r²SCAN gives In<sub>12</sub>PtSc<sub>4</sub> (space group Im-3m) a density of states at the Fermi energy including spin-orbit interaction of 0.28 per eV per atom.